PtS [P42/mmc] was studied in r2SCAN with spin–orbit coupling (remark: The undoped crystal's own electrons and holes change the coefficient by 10 μV/K or more up to 10¹⁸ per cm³ at 600 K and up to 10¹⁹ at 900 K, and the second set's often at heavier doping and lower temperature too. Those values, of which some even have their sign reversed, hang on the gap, and on giving electrons and holes the same relaxation time. r2SCAN usually makes a gap too narrow. HSE06 gives these bands a gap of 1.48 eV), where its intrinsic thermopower at 600 K equals -96 μV K⁻¹ and its intrinsic thermopower at 900 K equals -118 μV K⁻¹.

Within DFT (r2SCAN), VO [P4/nmm] (+2.25% shear strain between [100] and [001]) is found to have a lowest zone-center optical phonon frequency (negative if imaginary) of 134.4 cm⁻¹.

SrZnOTe [P63mc] was studied in DFT-LDA, where its electron effective mass m* equals 0.17 m0.

LaBiSnO6 [P-31c] was studied in DFT (r2SCAN), where its ε(0) equals 15.0.

Within DFT (r2SCAN), MgRhAsO6 [P-31c] is found to have a theoretical band-gap energy of 0.17 eV.

Measurements on ZnI2 (I41/acd) find a cohesive energy of 1.91 eV per atom (heats of formation). Measurements on ZnI2 (phase not stated) find a density of 4.74 g/cm³ (hexagonal). Within r2SCAN+rVV10, zinc(II) iodide (ZnI2) [P3m1] is found to have a ρ_calc of 4.95 g/cc, an energy relative to competing phases of 154 meV atom⁻¹ and an E_coh of 2.05 eV atom⁻¹.

Within r2SCAN+rVV10, Pnma Co2Si(100) on Fm-3m CaF2(111) (remark: this method failed a lab check: work of separation) is found to have an ideal work of separation of 1.36 J m⁻².

Mg2CuAlSe4 [I-42m] (+3% biaxial strain parallel to (100), zero out-of-plane strain) was studied in DFT (PBEsol), where its lowest zone-center optical phonon frequency (negative if imaginary) equals 68.58 cm⁻¹.